First-principles data

crystal  symmetry  case  functional  remark  result
ordered Sn0.5Ge0.5S0.75Se0.25  Cm  +2% biaxial strain in the (001) plane  PET-OMat-S (machine-learned potential)  -  lowest optical phonon at the zone centre (negative if imaginary) 50.43 cm⁻¹
Ba2SrMgS4  P2/m  -  PBEsol  -  hole mass (harmonic mean over directions) 0.488 m_e
GaAl5P6  C222  -  PBEsol  -  lowest optical phonon at the zone centre (negative if imaginary) 108.5 cm⁻¹; mean lattice thermal conductivity at 300 K 39.34 W/(m K); mean lattice thermal conductivity at 300 K with a single isotope of each element 40.05 W/(m K)
SrNi2Ir  R-3m  -  r2SCAN  -  colour CIELAB (L*) 80; colour CIELAB (a*) -1; colour CIELAB (b*) 2; colour CIELAB (C*) 3
Cd3Mg3S2Se4  P3m1  -1% uniaxial strain along [11-20]  PBEsol  -  volume 25.9 Å³/atom
Ba3Ho4O9  R32  (10-11) surface, ending in O over O and Ba, from the bulk band edges  r2SCAN  4f levels left out  surface ionization energy 4.78 eV
Y3Mg2Ag  P4/mmm  -  r2SCAN  -  log moment slope with log volume 3.27; hydrostatic bulk modulus 50.1 GPa
LaPd4Si12  Im-3  -  r2SCAN  -  states at the Fermi level per eV per atom of its element (La 5d) 0.33; states at the Fermi level per eV per atom of its element (La 4f) 0.19; states at the Fermi level per eV per atom of its element (Pd 4d) 0.096; states at the Fermi level per eV per atom of its element (Si 3p) 0.56
FeIr3  Pm-3m  +0.8% uniaxial strain along [001]  PBEsol+DMFT  -  largest lasting moment of a d shell in the paramagnet 0.851 μB; largest instantaneous moment of a d shell 2.051 μB; mass enhancement of the quasiparticles 1.425
Zn7(SO4)2(OH)10  P-1  -  r2SCAN  -  nearest neighbours (H–O) 0.97 Å; nearest neighbours (S–O) 1.46 Å; nearest neighbours (Zn–O) 1.94 Å
Na4GaBr5  C2/m  -  PET-OMat-S (machine-learned potential)  -  volume 28.5 Å³/atom
Mg2FeO4  Fd-3m  -  HSE06  -  calculated gap of one spin 4.75 eV
AgAuF  P3m1  -  r2SCAN  -  calculated band gap 0.00 eV
BiGa2Se4  P4/nnc  -  r2SCAN+rVV10  -  mean electron mass 1.30 m_e
ordered Zr0.5Ti0.5N  P4/mmm  -  r2SCAN  -  unscreened plasma energy of free electrons 7.73 eV; lowest plasmon 2.77 eV; width of clear window above plasmon 0.00 eV; plasmonic quality −ε1/ε2 at 633 nm 4.7; sunlight absorbed by an opaque piece 22 %; daylight through a 10 nm film 73 %
ordered Cs0.5Li0.5AgCl2  I-42m  -  r2SCAN+rVV10  -  quadrupole coupling size (Li) 0.015 MHz; highest NQR line (Li) 0.007 MHz; field gradient Vzz (Ag) 11.8 ×10²¹ V/m²; field gradient's asymmetry (Ag) 0.00; field gradient Vzz (Cl) 8.80 ×10²¹ V/m²; field gradient's asymmetry (Cl) 0.54